Simulation summary

ordered AgGa₀.₅Al₀.₅S₂ (space group I4̄, #82) by PET-OMAD-S (machine-learned potential) → lowest optical phonon at the zone centre (negative if imaginary) 35.20 cm⁻¹, mean linear thermal expansion coefficient at 300 K 5.049 10⁻⁶/K, mean Grüneisen parameter at 300 K 0.592, heat capacity at constant pressure at 300 K 89.76 J/(mol K), entropy at 298.15 K 130.72 J/(mol K)
MgSnSe₂ (space group R3̄m, #166) by DFT-PBEsol → lowest optical phonon at the zone centre (negative if imaginary) 69.22 cm⁻¹, mean linear thermal expansion coefficient at 300 K 18.60 10⁻⁶/K, thermal expansion coefficient across the c axis at 300 K 16.84 10⁻⁶/K, thermal expansion coefficient along the c axis at 300 K 22.13 10⁻⁶/K, mean Grüneisen parameter at 300 K 1.983, heat capacity at constant pressure at 300 K 99.72 J/(mol K)
InGaAl2P4 (space group P-4m2) by PET-OMAD-S (machine-learned potential) → lowest optical phonon at the zone centre (negative if imaginary) 64.35 cm⁻¹, mean linear thermal expansion coefficient at 300 K 3.780 10⁻⁶/K, mean Grüneisen parameter at 300 K 0.522, heat capacity at constant pressure at 300 K 172.72 J/(mol K), entropy at 298.15 K 206.24 J/(mol K)
ScZrRh2 (space group Fm-3m) by DFT (r2SCAN) → lowest optical phonon at the zone centre (negative if imaginary) 121.3 cm⁻¹, mean linear thermal expansion coefficient at 300 K 9.749 10⁻⁶/K, mean Grüneisen parameter at 300 K 2.030, heat capacity at constant pressure at 300 K 98.92 J/(mol K), entropy at 298.15 K 146.76 J/(mol K)
IrPt2 (space group P-3m1) by DFT (r2SCAN) → lowest optical phonon at the zone centre (negative if imaginary) 80.82 cm⁻¹, mean linear thermal expansion coefficient at 300 K 8.317 10⁻⁶/K, thermal expansion coefficient across the c axis at 300 K 8.206 10⁻⁶/K, thermal expansion coefficient along the c axis at 300 K 8.538 10⁻⁶/K, mean Grüneisen parameter at 300 K 2.729, heat capacity at constant pressure at 300 K 76.92 J/(mol K)
GaAlS₃ (space group R3c, #161) by DFT-PBEsol → lowest optical phonon at the zone centre (negative if imaginary) 106.6 cm⁻¹, mean electronic relative permittivity 8.891, mean linear thermal expansion coefficient at 300 K 9.451 10⁻⁶/K, mean Grüneisen parameter at 300 K 1.342, heat capacity at constant pressure at 300 K 111.45 J/(mol K), entropy at 298.15 K 125.40 J/(mol K)
MgCd₂S₂Se (space group I4̄m2, #119) by DFT (r2SCAN) → lowest optical phonon at the zone centre (negative if imaginary) 45.55 cm⁻¹, mean linear thermal expansion coefficient at 300 K 4.694 10⁻⁶/K, mean Grüneisen parameter at 300 K 0.539, heat capacity at constant pressure at 300 K 138.66 J/(mol K), entropy at 298.15 K 208.02 J/(mol K)
NbMo₂ (space group Fmmm, #69) by DFT (r2SCAN) → lowest optical phonon at the zone centre (negative if imaginary) 148.8 cm⁻¹, mean linear thermal expansion coefficient at 300 K 5.206 10⁻⁶/K, mean Grüneisen parameter at 300 K 1.572, heat capacity at constant pressure at 300 K 71.04 J/(mol K), entropy at 298.15 K 85.86 J/(mol K)
InGaAlSb3 (space group Cm) by DFT-PBEsol → lowest optical phonon at the zone centre (negative if imaginary) 44.66 cm⁻¹, mean linear thermal expansion coefficient at 300 K 4.533 10⁻⁶/K, mean Grüneisen parameter at 300 K 0.524, heat capacity at constant pressure at 300 K 141.84 J/(mol K), entropy at 298.15 K 235.38 J/(mol K)
ScSi (space group Pnma) by DFT-PBEsol → lowest optical phonon at the zone centre (negative if imaginary) 147.9 cm⁻¹, mean linear thermal expansion coefficient at 300 K 8.940 10⁻⁶/K, mean Grüneisen parameter at 300 K 1.395, heat capacity at constant pressure at 300 K 44.84 J/(mol K), entropy at 298.15 K 45.98 J/(mol K) [lab value: ScSi (Cmcm): linear thermal expansion coefficient = 9.4 10⁻⁶/K (293 to 853 K)]
HfAu (space group P4/nmm, #129) by DFT-PBEsol → lowest optical phonon at the zone centre (negative if imaginary) 97.73 cm⁻¹, mean linear thermal expansion coefficient at 300 K 8.912 10⁻⁶/K, mean Grüneisen parameter at 300 K 1.944, heat capacity at constant pressure at 300 K 50.06 J/(mol K), entropy at 298.15 K 84.94 J/(mol K)
RhAsTe (space group Pmn21) by PET-OMAD-S (machine-learned potential) → lowest optical phonon at the zone centre (negative if imaginary) 97.59 cm⁻¹, mean linear thermal expansion coefficient at 300 K 7.921 10⁻⁶/K, mean Grüneisen parameter at 300 K 1.481, heat capacity at constant pressure at 300 K 71.19 J/(mol K), entropy at 298.15 K 96.72 J/(mol K)